Computed values

r2SCAN gives LiNpCu₂P₂ (P3̄m1, trigonal) a net spin moment of 0.66 Bohr magnetons per atom.
r2SCAN predicts that MgRhF₇ (Imma, orthorhombic) has a calculated band gap Eg of 0.65 eV.
PBEsol gives AlSb a calculated density of 4.208 g/cc, a mean nearest-neighbour distance of 2.671 Å, a lattice parameter along the a axis of 6.169 Å and an average nearest-neighbor distance at the 4-coordinate Sb site of 2.671 Å. In experiments on it, the density is 4.26 g/cm³ (300 K) and a = 6.136 Å (sphalerite, 298 K).
r2SCAN+U predicts that FeVF₆ (P2₁/c, monoclinic) has a calculated density of 3.64 g/cc and an energy above the convex hull of competing phases of 1 meV/atom.
PBE predicts that Ni₂Be₅N₂ (Immm, orthorhombic) has a calculated density of 4.27 g/cc, an energy above the convex hull of competing phases of 303 meV/atom, an E_coh per atom of 4.79 eV per atom and an electronic density of states at the Fermi level N(EF) of 0.20 per eV per atom.
derived from perturbation theory for the dielectric response (r2SCAN) gives PbGeTe₂ (R3m, rhombohedral) a highest principal index of refraction of 5.59 and a mean Born effective charge Z* of lead of 5.51 e.
optB86b-vdW predicts that Li₂PdPt (P6̄m2, hexagonal) has a calculated density of 9.55 g/cc and an energy above the convex hull of competing phases of 6 meV/atom.
PBE+U predicts that Ca₃ZnF₈ (Cmmm, orthorhombic) (-3.6% biaxial strain in the (100) plane) has an effective mass of electrons of 0.59 m_0.